First-principles data

[HSE06] NH5VBP2O9 (P21/c): max. abs. magnetic moment per V atom (within atomic spheres) = 1.54 Bohr magnetons
[HSE06] Fe2PdCl8 (C2/m): max. abs. magnetic moment per Fe atom (within atomic spheres) = 3.88 Bohr magnetons, max. abs. magnetic moment per Cl atom (within atomic spheres) = 0.19 Bohr magnetons